DFT (r2SCAN) gives Ba3LaTa3O12 in R3m a calculated least direct gap slope with log volume of -1.30 eV and a hydrostatic bulk modulus of 135 GPa. r²SCAN+rVV10 gives PdPt3S8 in R-3m a calculated least direct gap slope with log volume of 3.88 eV and a hydrostatic bulk modulus of 33.0 GPa. r²SCAN+U gives Mg3CoO4 in Cmmm a calculated least direct gap slope with log volume of 1.18 eV, a log moment slope with log volume of 0.00 and a hydrostatic bulk modulus of 173 GPa. r²SCAN+rVV10 predicts that CrSbS4 in C2/m has a calculated least direct gap slope with log volume of 2.10 eV, a log moment slope with log volume of 0.14 and a hydrostatic bulk modulus of 27.9 GPa.